Calculated properties

formula, space group, system, functional, deepest defect level from the nearest band edge (DD-RSH-CAM) [eV], DD-RSH-CAM donor ionisation energy E_CBM − ED of the anion vacancy [eV]
Mg5ZnO6, C2/m, O vacancy, the study of a defect in DD-RSH-CAM (on r2SCAN's structures), 3.70, 2.88